| Formula | Symmetry | Functional | Electron mass transverse to that direction [m₀] |
|---|---|---|---|
| Sr4PdTi3O12 | P-1, No. 2 | DFT-r2SCAN | 0.26 |